Crystal, Symmetry, Case, Functional, Result
monoclinic lanthanum yttrium sulfide, P21/m, -, r2SCAN meta-GGA, valence-band separation E_v1 − E_v2 0.08 eV
trigonal B6PBi3Sb2, P3m1, -, GAM, elastic tensor component C44 73.07 GPa; isotropic Poisson ratio (VRH) 0.153; longitudinal wave velocity of the polycrystalline aggregate 5.171 km s⁻¹; transverse elastic wave velocity in the polycrystal 3.309 km s⁻¹; Debye characteristic temperature from elastic data 410.1 K
tetragonal MgFe4Rh5, P4/mmm, -, r2SCAN meta-GGA, average partial charge on magnesium by Bader partitioning 1.58 e; average partial charge on iron by Bader partitioning 0.69 e; average partial charge on rhodium by Bader partitioning -0.87 e
BaSr2F6, I4/mmm, interstitial F, r2SCAN with HSE06 band edges, number of unpaired electrons in the 0 charge state 1; number of unpaired electrons in the -1 charge state 0.00